First-principles data

Experimentally, bulk WB (I41/amd) has a band gap of 0 eV (a metal, no gap). At the PBEsol level, the alpha-WB(100) surface [No. 141] (4.7 Å film) shows a theoretical bandgap of 0.0 eV. At the HSE06 level, Zn3Hg2S4Te [No. 44] (+1.6% biaxial strain in the (001) plane) shows a theoretical bandgap of 0.8 eV. At the TM level, AlNbO4 [No. 30] (+0.8% uniaxial strain along [100]) shows a theoretical bandgap of 3.1 eV. According to HSE06, Ca16RuSi7O32 [No. 8] has a theoretical bandgap of 2.6 eV. According to HSE06, NaAgAl2S4 [I-42m] has a theoretical bandgap of 3.2 eV. According to HSE06, GeSbS [No. 52] has a theoretical bandgap of 2.0 eV. According to HSE06, Cu2CdSnSe3S [No. 8] has a theoretical bandgap of 0.8 eV. At the r2SCAN+rVV10 level, CuAs4S3Cl [Pbcm] shows a theoretical bandgap of 1.7 eV. At the r2SCAN+U level, Sr3YCrO6 [No. 167] shows a theoretical bandgap of 3.4 eV. At the HSE06 level, ZrMoWO8 [No. 8] (at 3 GPa) shows a theoretical bandgap of 4.5 eV. At the r2SCAN+rVV10 level, K2AsBr5 [No. 107] shows a theoretical bandgap of 2.8 eV. According to r²SCAN, Sc3Ru2RhAl3 [No. 189] has a theoretical bandgap of 0.0 eV. At the HSE06 level, RbGeSbTe3 [No. 11] shows a theoretical bandgap of 1.0 eV. At the HSE06 level, Rb2K3TcO6 [No. 12] shows a theoretical bandgap of 2.8 eV. According to HSE06, SbSCl9 [R-3m] has a theoretical bandgap of 3.0 eV. At the r²SCAN level, Sr2Pt3Al5 [No. 36] shows a theoretical bandgap of 0.0 eV.